First-principles data

Formula; Space group; Functional; Result
Mg₄PAsI₂; No. 10; HISS+SOC; unit-cell volume (Z = 1) 193.7 Å³
Li₄ClF₃; No. 221; LDA; "cell volume V (Z = 1) 78.81 Å³; volume per atom 9.851 Å³"
HfZrPtSe₆; No. 8; r2SCAN+rVV10; "conventional cell volume 434.5 Å³; number of atoms in the cell 18; volume per atom 24.14 Å³"
Cs₆LiPb₈; No. 148; r2SCAN+rVV10; "unit cell volume (hexagonal axes) 2133 Å³; number of atoms in the cell 45"